Computed values

When monoclinic Ca2Sc3S6 in C2/m is calculated with DFT (r2SCAN), the average Bader volume per Ca atom is 13.1 Å3, the average Bader volume per Sc atom is 10.4 Å3 and the average Bader volume per S atom is 29.7 Å3.

We ran DFT (r2SCAN) on Ca2BN2F in Pnma and found that its average Bader volume per Ca atom is 12.2 Å3, its average Bader volume per B atom is 3.5 Å3, its average Bader volume per N atom is 20.1 Å3 and its average Bader volume per F atom is 14.9 Å3.

When tetragonal Sn4AsSe3 in I4/mmm is calculated with r2SCAN+rVV10, the average Bader volume per Sn atom is 23.0 Å3, the average Bader volume per As atom is 27.7 Å3 and the average Bader volume per Se atom is 28.9 Å3.

We ran DFT (r2SCAN) on trigonal BiZnInF6 in P312 and found that its average Bader volume per Bi atom is 18.5 Å3, its average Bader volume per Zn atom is 8.7 Å3, its average Bader volume per In atom is 31.0 Å3 and its average Bader volume per F atom is 17.2 Å3.